Calculated properties

Within r²SCAN shifted to the HSE06 gap, RbEuPO4 [Pnma, #62] is found to have an absorption threshold for vertical transitions at α = 1 μm⁻¹ of 4.32 eV, a calculated excess of the optical onset over the energy gap of 0.74 eV, an absorption threshold for vertical transitions at α = 10 μm⁻¹ of 4.75 eV, a coefficient of direct absorption for 589 nm light of 0.00 per μm and an ideal solar cell efficiency for a 0.5 μm thick absorber with direct absorption only of 0.2 %. K6SnBr8 [R-3] was studied in r²SCAN+rVV10, where its nearest-neighbour Sn–Br distance equals 2.98 angstrom and its nearest-neighbour K–Br distance equals 3.26 angstrom. Within r2SCAN meta-GGA, the La-Pd-Bi compound LaPd2Bi [Pmmn, #59] is found to have an ε2^inter(0.5 eV) of 35, an ε2^inter(0.75 eV) of 32, an ε2^inter(1 eV) of 32, an ε2^inter(1.25 eV) of 26, an ε2^inter(1.5 eV) of 23 and an ε2^inter(2 eV) of 13. Within DFT (PBEsol), AgBi3S6 (silver bismuth sulfide) [P-1, #2] (+1.6% [010] uniaxial strain) is found to have an energy difference ΔE with respect to the unstrained lattice of 1.252 meV per atom and a tension-positive uniaxial stress of 1.069 GPa. Within r2SCAN meta-GGA, the La-Cu-In compound La12Cu5In [Immm, #71] is found to have a lanthanum 5d occupation number per atom of 2.3, an EF-referenced center of mass of the occupied La 5d partial DOS of -1.28 eV, a lanthanum 4f occupation number per atom of 0.1, an EF-referenced center of mass of the occupied La 4f partial DOS of -1.10 eV, a copper 3d occupation number per atom of 9.6 and an EF-referenced center of mass of the occupied Cu 3d partial DOS of -3.33 eV. CaIr2Ge4 (calcium iridium germanide) [Pnma, #62] was studied in r2SCAN meta-GGA, where its plasma energy equals 3.72 eV, its RMS Fermi velocity equals 5.72 ×10⁵ m/s, its product of resistivity and mean free path equals 21.9 ×10⁻¹⁶ Ω m², its ωp,min equals 1.88 eV, its ωp,max equals 5.74 eV and its resistivity × MFP along the best axis equals 9.97 ×10⁻¹⁶ Ω m². the Gd-Co-Al compound Gd6Co2Al [Immm, #71] was studied in r2SCAN meta-GGA, where its log-log slope of magnetic moment versus volume equals 0.31 and its bulk modulus (K) equals 46.7 GPa. CsRb2CdH5 (cesium rubidium cadmium hydride) [I4/mcm, #140] was studied in r2SCAN meta-GGA, where its volume equals 22.4 Å3/atom. the Mo-Ni-Al compound Mo12NiAl3 [Pmmm, #47] was studied in r2SCAN meta-GGA, where its Ni-site Vzz equals -1.24 ×10²¹ V/m², its ηQ(Ni) equals 0.68, its Ni quadrupolar coupling constant CQ (absolute value) equals 4.86 MHz and its highest zero-field quadrupole resonance frequency of the Ni nuclei equals 2.61 MHz. Within r2SCAN meta-GGA, the Sr-Pd-Zn compound SrPdZn2 [R3m, #160] is found to have an ε2^inter(3 eV) of 4.7 and an ε2^inter(5 eV) of 3.6. Interstitial boron diffusion in orthorhombic YF3 (singly negative, unpaired electrons: 2) was studied in RPA+ on r²SCAN's orbitals (remark: In HSE06 the form with 0 unpaired electrons is 0.13 eV lower, and its own barrier is 1.29 eV; this method missed its lab check), where its barrier height for (1 0 0) in-plane migration equals 1.07 eV. CuHfSn2S5 (copper hafnium tin sulfide) [Cmc21, #36] was studied in r2SCAN meta-GGA, where its plasma energy equals 1.54 eV, its RMS Fermi velocity equals 2.09 ×10⁵ m/s, its product of resistivity and mean free path equals 48.0 ×10⁻¹⁶ Ω m², its ωp,min equals 0.88 eV, its ωp,max equals 2.30 eV and its resistivity × MFP along the best axis equals 23.6 ×10⁻¹⁶ Ω m². AgSbSe2 [C2/c, #15] was studied in r²SCAN shifted to the HSE06 gap, where its n (E ∥ b, λ = 589 nm) equals 4.01, its refractive index n at 7° from [100] (λ = 589 nm) equals 4.12 and its n (λ = 589 nm, E nearly ⊥ ab) equals 6.34. MnFe2Sn3 [Cmmm] was studied in r2SCAN meta-GGA, where its G equals 52 GPa. Fr2AgAmCl6 (francium silver americium chloride) [Fm-3m, #225] was studied in r²SCAN+rVV10, where its Cl quadrupolar coupling constant CQ (absolute value) equals 11.4 MHz and its highest zero-field quadrupole resonance frequency of the Cl nuclei equals 5.72 MHz. Cu3Mn3Te8 [R-3m] was studied in r2SCAN meta-GGA, where its average net Bader charge per Cu atom equals 0.25 e, its average net Bader charge per Mn atom equals 0.91 e and its average net Bader charge per Te atom equals -0.43 e.